Computed values

orthorhombic intermetallic LaCu2Ag [Cmcm]
functional: r2SCAN
resistivity × MFP, worst axis: 22.4 ×10⁻¹⁶ Ω m²

monoclinic ordered HfTe0.25Se0.75 [C2], +1.6% biaxial strain parallel to (010)
functional: r2SCAN
V/N: 20.7 Å^3/atom

orthorhombic intermetallic PtPd4Cu3 [Pmmm]
functional: HSE06
calculated electronic band gap: 0.00 eV

HfCu2Zn3 [P63/mmc]
functional: r2SCAN
V/N: 14.4 Å^3/atom

Ti2NiGa2 [P4/mbm]
functional: r2SCAN
Ni NQCC (absolute value): 12.1 MHz
Ni NQR frequency ν_NQR (highest line): 6.06 MHz
EFG Vzz (Ga): 3.97 ×10²¹ V/m²
Ga quadrupolar asymmetry parameter ηQ: 0.85
Ga NQCC (absolute value): 16.4 MHz
Ga NQR frequency ν_NQR (highest line): 9.14 MHz

monoclinic Ga2AlAsTe3 [Cm]
functional: HSE06 + spin-orbit coupling
undoped Seebeck coefficient α at 600 K (scattering rate ∝ DOS): -422 μV/K
undoped Seebeck coefficient α at 900 K (scattering rate ∝ DOS): -265 μV/K

tetragonal Ag2BeSiSe4 [I-4], holes
functional: HSE06 + spin-orbit coupling
maximum PF/τ at room temperature: 27 ×10¹⁰ W/(m K² s)
maximum PF/τ at 600 K: 50 ×10¹⁰ W/(m K² s)
maximum PF/τ at 900 K: 60 ×10¹⁰ W/(m K² s)

orthorhombic strontium tin sulfide SrSnS3 [Pnma], strontium antisite on the tin site, in the growth limit that most favours this defect
functional: r²SCAN with HSE06 band edges
formation energy at the VBM for charge state -2: 4.23 eV

RhTi3Se6 [R-3]
functional: r2SCAN
density: 5.89 g/cm³
decomposition energy ΔEd (compound minus competing phases): 73 meV/atom
cohesive energy Ec: 4.57 eV atom⁻¹
electronic density of states at the Fermi level N(EF): 0.63 per eV per atom

pyrochlore Mn2Sc2O7
functional: r²SCAN+U
net magnetization: 0.55 μ_B/atom

RbCeSn2Cl8 [C2/m]
functional: r²SCAN+U
effective mass of electrons: 47.00 mₑ

ScMgPdAg [F-43m]
functional: r2SCAN
modulus of rigidity (G): 31.8 GPa
E: 85.9 GPa
negative ratio of transverse to axial strain: 0.35
density: 6.60 g/cm³
bulk modulus of elasticity: 95.7 GPa
universal anisotropy index A^U: 0.41

monoclinic GeSi2As3 [C2/m]
functional: r²SCAN+rVV10
remark: without LO-TO splitting
highest phonon wavenumber at q = 0 (without LO–TO splitting): 508 cm-1

C10H11ClO2 [P-1]
functional: r²SCAN+rVV10
K0: 13 GPa

orthorhombic cesium cadmium aluminum antimonide CsCdAlSb2 [Cmme]
functional: r²SCAN+rVV10
mean energy of the filled antimony 5s states measured from the valence band edge: -8.62 eV
5p-projected electron count per Sb site in the occupied bands: 4.0
mean energy of the filled antimony 5p states measured from the valence band edge: -1.95 eV

trigonal SrAg2SeTe [P3m1]
functional: r2SCAN
frequency of the lowest Γ-point optical mode (negative values denote imaginary frequencies): 39.34 cm-1

trigonal yttrium gallium hafnium oxide Y3Ga5HfO14 [P321]
functional: r2SCAN
stiffness matrix element C11: 187 GPa
stiffness matrix element C12: 120 GPa
stiffness matrix element C13: 104 GPa
stiffness matrix element C33: 309 GPa
stiffness matrix element C44: 24.3 GPa
stiffness matrix element C14: -4.8 GPa

cubic intermetallic RhGa2 [Fm-3m]
functional: r2SCAN
formation energy from the elements: -0.48 eV atom⁻¹

tetragonal intermetallic Ba5In [P4/mmm], [100] axis strained uniaxially by +1%
functional: PET-OMat-S (machine-learned potential)
V/N: 56.4 Å^3/atom

tellurantimony (Sb2Te3), tin substitutional on antimony
functional: r²SCAN+rVV10 with HSE06 band edges
acceptor ionization energy (0/-): 0.00 eV
(0/-) charge transition level below the CBM: 0.43 eV

Cd2Hg8Se3STe6 [Pm]
functional: PBEsol
calculated electronic band gap: 0.00 eV

orthorhombic Ca4MgSi2N6 [Fddd], lithium substitutional on magnesium
functional: r²SCAN with HSE06 band edges
remark: further charges may be stable
acceptor ionization energy (0/-): 0.58 eV
(0/-) charge transition level below the CBM: 3.06 eV

tetragonal iron gallium silicide Fe6GaSi [P4/mmm]
functional: r2SCAN
ħω_p: 5.71 eV
rms band velocity at the Fermi level: 4.98 ×10⁵ m/s
figure of merit ρ0λ: 9.40 ×10⁻¹⁶ Ω m²
minimum plasma energy ħω_p: 5.40 eV
largest intraband plasma frequency: 5.86 eV
ρλ product along the best axis: 9.15 ×10⁻¹⁶ Ω m²

tetragonal Fr2NbBr4Cl2 [I4/mmm]
functional: r²SCAN+rVV10
formation energy relative to the convex hull: 0.0 meV/atom
density: 5.02 g/cm³
SOC-corrected formation energy: -1.719 eV atom⁻¹